Calculated properties

[PET-OMAD-S (machine-learned potential)] Al5GaNP3As2 (Pm): formation energy = -0.47 eV/atom
[HSE06] ZrTi2O6 (P1): calculated band gap = 4.38 eV